Computed values

Cd2AlGaBi2Te2 (Pm) by PBEsol -> CdGaBiTe–CdAlBiTe mixing energy (R3m endmembers as reference) 0.882 meV per atom